## fluorine (F) in I-43m
PET-OMat-S+D3(BJ) (machine-learned potential) results
unit-cell volume: 332.9 Å³
number of atoms in the cell: 16

## Co6Fe in Cmcm
SevenNet-l3i5 (machine-learned potential) results
conventional cell volume: 320.6 Å³
number of formula units Z: 4
volume per atom: 11.45 Å³

## AuSrSi3 in I4mm
PBE+D3 results
unit cell volume (Z = 2): 189.5 Å³

## ZnSc2O4 in Fd-3m
PET-MAD-S 1.6 (machine-learned potential) results
unit cell volume: 663.0 Å³
number of atoms in the cell: 56

## vanadium dioxyfluoride (VO2F) in P32
r²SCAN+U results
unit cell volume (Z = 3): 153.7 Å³

## BaAg4As2 in P42/mnm
PET-MAD-S 1.6 (machine-learned potential) results
volume of the conventional unit cell (Z = 2): 302.7 Å³
volume per atom: 21.62 Å³

## Y8PtTe4S3 in R-3m
r²SCAN+rVV10 results
unit cell volume (hexagonal axes): 1223 Å³
number of formula units Z: 3

## Ni2Cu3Bi3 in P-3
r²SCAN+rVV10 results
volume of the unit cell: 1430 Å³
number of formula units Z: 9

## lithium thioantimonate (Li3SbS4) in I-42m
r²SCAN results
volume of the conventional unit cell (16 atoms): 348.6 Å³
volume per atom: 21.79 Å³

## Ta3CuO8 in C2/c
r²SCAN results
volume of the conventional unit cell: 652.8 Å³
number of atoms in the cell: 48

## Ga2Ni12WTa in I4/mmm
PBEsol results
cell volume V (Z = 2): 362.8 Å³

## MoNb2Te4 in P21/m
r²SCAN+rVV10 results
unit cell volume (14 atoms): 358.4 Å³

## V2LaSi2C in P4/mmm
LDA results
volume of the unit cell (6 atoms): 88.48 Å³

## gallium phosphide (GaP)
LDA results
unit cell volume (Z = 4): 160.5 Å³

## InCuHf2 in P4/mmm
LDA results
cell volume V: 71.17 Å³
number of atoms in the cell: 4

## SnTiO4 in Pmma
MACE-MPA-0 (machine-learned potential) results
volume of the conventional unit cell: 328.5 Å³
number of formula units Z: 2
volume per atom: 27.38 Å³

## Mg2SrP2 in P-3m1
PET-OMAD-S+D3(BJ) (machine-learned potential) results
cell volume V (5 atoms): 109.0 Å³

## In2Ba3O5Cl2 in I4/mmm
r²SCAN results
unit cell volume (Z = 2): 454.8 Å³

## AlCuTa in Imma
r²SCAN results
unit cell volume (Z = 4): 171.8 Å³

## Ba3Ge4P6 in P21/m
r²SCAN+rVV10 results
volume of the conventional unit cell (Z = 2): 654.7 Å³
volume per atom: 25.18 Å³

## La8Sc2In in C2/m
r²SCAN results
volume of the conventional unit cell (Z = 2): 736.8 Å³
volume per atom: 33.49 Å³

## Mn3C in Pnma
PET-OMat-S (machine-learned potential) results
unit cell volume: 147.0 Å³
number of formula units Z: 4

## cadmium zirconate (CdZrO3) in Pnma
r²SCAN+rVV10 results
unit-cell volume (Z = 4): 250.6 Å³

## HgO in P63mc
r²SCAN results
remark: doubtful
cell volume V (Z = 2): 68.30 Å³